{"compound": "tetragonal ordered AlSb₀.₅As₀.₅", "space_group": "No. 115", "method": "a thermal average over PBEsol's bands (fitted to HSE06's)", "conduction-band conductivity mass m*σ based on HSE06 band energies [mₑ]": 0.221}